With DFT-r2SCAN, we obtain for NiFeScSi2 [I-4m2, no. 119] a maximum spin moment within an atomic sphere of 1.57 μ_B.

Calculations on CeKTe2 [R-3m, no. 166] with r2SCAN+rVV10 yield a maximum spin moment within an atomic sphere of 1.04 μ_B.

With r2SCAN+U, we obtain for SnFeF4 [P21/c, no. 14] a maximum spin moment within an atomic sphere of 3.44 μ_B, an average spin splitting in the highest 1 eV of occupied states of 0.024 eV, an average spin splitting within 1 eV above the conduction band minimum of 0.023 eV and an altermagnetic stabilisation energy, min E_other − min EAM of 0.0 meV per magnetic atom.

With DFT-r2SCAN, we obtain for AlZrSc4 [Cmmm, no. 65] a maximum spin moment within an atomic sphere of 0.32 μ_B.

Calculations on VSnTlBr6 [P312, no. 149] with r2SCAN+U+rVV10 yield a maximum spin moment within an atomic sphere of 2.39 μ_B.

With DFT-r2SCAN, we obtain for FeHfSb [P-62m, no. 189] a maximum spin moment within an atomic sphere of 2.40 μ_B.